compound & symmetry & method & calculated energy gap [eV] \\
\hline
Cu4SnSb & P4/mmm & MS-PBEl & 0.00 \\
Sr4Al6PoO12 & I-43m & HSE & 3.25 \\
BiLiS & P21/m & DFT-LDA & 0.00 \\
AgCuCa & Imma & GGA-PBEsol & 0.00 \\